First-principles data

With r2SCAN+rVV10 shifted to the HSE06 gap, we obtain for K3Pb2NbS6 (space group C2/m, no. 12) a theoretical E_onset − E_g of 0.02 eV, a direct absorption onset at α = 10 μm⁻¹ of 1.44 eV, a 589 nm absorption coefficient due to k-conserving transitions of 33 per μm and an ideal PCE at 0.5 μm absorber thickness (direct transitions only) of 33.0 %.

Calculations on jagüéite (Cu2Pd3Se4) with DFT-r2SCAN yield a calculated density of 7.91 g/cm³, a cohesive energy E_c of 3.64 eV/atom and a D(E_F) of 0.149 per eV per atom. Experiment gives it a density of 8.02 g/cm³ (jagueite, natural, slightly Ag-bearing, X-ray density).